Simulation summary

compound  symmetry  case  functional  remark  result
triclinic Rb₂Li₂SiO₄  P1̄  V_Rb, Wyckoff position 2i (0.03, 0.15, 0.27)  r2SCAN with HSE06 band edges  further charges may be stable  ZPL (e⁻ capture at q = 0) 4.27 eV; relaxation energy for electron capture in charge state 0 1.30 eV; average phonon energy ⟨ħω⟩ for electron trapping at a defect of charge 0 67 meV; lower bound on the electron–phonon coupling strength (Huang–Rhys S) for electron capture at defect charge 0 19.4; classical NMP barrier (e⁻ capture, initial charge state 0) 1.68 eV; photoluminescence peak energy for radiative recombination of a conduction-band electron with the defect in charge state 0 2.96 eV
monoclinic Ba₂Hf₃O₈  C2/m  Oᵢ  r2SCAN with HSE06 band edges  further charges may be stable  0–0 transition energy for hole capture starting from charge state -2 3.11 eV; structural relaxation energy after a defect of charge -2 captures a hole 1.77 eV; peak emission energy E_em for hole capture at charge -2 (if radiative) 1.34 eV; emission linewidth at 300 K for hole capture by the -2 charge state 0.75 eV
La3ONS2  C2/m  P on S's site, site 4i at 0.37 0 0.52  r2SCAN with HSE06 band edges  further charges may be stable  ZPL (e⁻ capture at q = 0) 1.73 eV; relaxation energy for electron capture in charge state 0 0.48 eV; average phonon energy ⟨ħω⟩ for electron trapping at a defect of charge 0 37 meV; photoluminescence peak energy for radiative recombination of a conduction-band electron with the defect in charge state 0 1.25 eV
monoclinic Cu₂HfSe₃  C2/m  Hf_Cu, Wyckoff position 4i (0.04, 0, 0.16)  r2SCAN with HSE06 band edges  further charges may be stable  0–0 transition energy for hole capture starting from charge state +2 0.50 eV; structural relaxation energy after a defect of charge +2 captures a hole 0.36 eV; average phonon energy for hole capture in charge state +2 16 meV; lower bound to the Huang-Rhys S factor for hole capture at a centre in charge state +2 22.0; classical barrier for nonradiative hole capture in charge state +2 0.01 eV